Calculated properties

| formula | space group | theory | result |
|---|---|---|---|
| orthorhombic cesium gold telluride CsAuTe | Pmma, No. 51 | rev-vdW-DF2 | magnetic moment 0.00 μB/formula unit |
| monoclinic Zn8GaO14B2H3 | C2, No. 5 | r2SCANh | total magnetic moment 0.00 μB/formula unit |
| tetragonal CdSi7As2 | I-4m2, No. 119 | r2SCAN+rVV10 | net magnetic moment per f.u. 0.00 μ_B |
| rhombohedral indium selenide In3Se | R-3m, No. 166 | r2SCAN+rVV10 | total spin moment per formula unit 0.00 μB |